* ZnCoON (P4/nmm): r2SCAN isochoric heat capacity CV at T = 50 K 12.8 J/(mol K), isochoric heat capacity CV at T = 100 K 33.2 J/(mol K), isochoric heat capacity CV at T = 200 K 63.6 J/(mol K), isochoric heat capacity CV at T = 298 K 78.8 J/(mol K), isochoric heat capacity CV at T = 600 K 93.6 J/(mol K), isochoric heat capacity CV at T = 1000 K 97.6 J/(mol K)
* Cs₂Pt₃O₈ (No. 12): r2SCAN isochoric heat capacity CV at T = 50 K 68 J/(mol K), isochoric heat capacity CV at T = 100 K 120 J/(mol K), isochoric heat capacity CV at T = 200 K 202 J/(mol K), isochoric heat capacity CV at T = 298 K 251 J/(mol K), isochoric heat capacity CV at T = 600 K 302 J/(mol K), isochoric heat capacity CV at T = 1000 K 316 J/(mol K)